Simulation summary

At the PBEsol on HSE06 bands+SOC level, valence-band holes in magnesium aluminate spinel (Fd3̄m) shows a drift mobility at 300 K of 3.7 cm²/(V s), a weighted mobility at 300 K of 210 cm²/(V s), a diffusion coefficient at 300 K of 0.096 cm²/s, a momentum relaxation time at 300 K of 9.1 fs, an acoustic branches share of resistance to nearest 5 percent of 20 and a conductivity mass at 300 K of 4.3 m_e. At the PBEsol on HSE06 bands level, valence-band holes in 2H-molybdenum diselenide (P6₃/mmc) shows a drift mobility at 300 K (a) of 260 cm²/(V s) and a drift mobility at 300 K (c) of 130 cm²/(V s). According to PBEsol on HSE06 bands+SOC, valence-band holes in wurtzite boron phosphide (P6₃mc) has a drift mobility at 300 K of 2000 cm²/(V s), a weighted mobility at 300 K of 710 cm²/(V s), a diffusion coefficient at 300 K of 52 cm²/s, a momentum relaxation time at 300 K of 520 fs, an acoustic branches share of resistance to nearest 5 percent of 45 and a conductivity mass at 300 K of 0.45 m_e.